First-principles data

crystal, symmetry, system, functional, remark, result
BaCd₂(PO₄)₂, R-3, -, DFT (r2SCAN), -, calculated electronic band gap 3.33 eV
Cs₈Br₄Cl₃, C2/m, -, r2SCAN+rVV10, -, electron count per formula unit in the interstitial region 0.38
BiAsSeTe₂, R-3m, -, rVV10, -, min. optical phonon freq. at Γ (imag. as negative) 16.99 cm^-1
NaCaLaF₆, P3, -, hybrid DFT (HSE06), -, calculated electronic band gap 9.65 eV
Cu₂HfGa, P6₃/mmc, -, DFT (r2SCAN), -, bulk modulus K 148 GPa
Mg7Zr2, P-31m, -, DFT (r2SCAN), -, Fermi-level DOS projected onto Zr 4d orbitals (per eV per Zr atom) 1.24
C₄H₂BrIN₂, Pnma, -, r2SCAN+rVV10, -, E_above_hull 366 meV per atom; E_coh 4.63 eV atom⁻¹; mass density 3.02 g/cm³; DFT+SOC formation energy 0.173 eV atom⁻¹
amorphous B49C24H17N10 at 2.634 g/cm³, -, -, r2SCAN+rVV10, a learned potential made the glass; the glass is under strong stress, mean Z*_B 1.15 e; mean Z*_C -1.41 e; mean Z*_H 0.00 e; mean Z*_N -2.23 e
C₁₆H₂₀O₂S, P-1, -, hybrid DFT (HSE06), -, calculated direct gap Eg^dir 4.85 eV; calculated E_gap with SO coupling 4.82 eV
Sc5AuIn4, P4/mmm, -, DFT (r2SCAN), -, density of states at the Fermi energy including spin-orbit interaction 0.65 per eV per atom
BiNiO(AsO₄), P-1, "(100) slab, outermost layer BiO, subsurface O", r2SCAN+U, -, μ_loc (topmost Ni atoms) 1.67 μB
Al₁₁O₁₅N, P1, -, DFT (r2SCAN), -, formation enthalpy -3.13 eV atom⁻¹